[r²SCAN+rVV10] Na2AgOsCl8 (P2/m): 4d-projected electron count per Ag site in the occupied bands = 9.7, normalized first moment of the occupied Ag 4d projected density of states about the VBM = -2.64 eV, 5d-projected electron count per Os site in the occupied bands = 5.9, normalized first moment of the occupied Os 5d projected density of states about the VBM = -4.29 eV, 3p-projected electron count per Cl site in the occupied bands = 5.4, normalized first moment of the occupied Cl 3p projected density of states about the VBM = -3.03 eV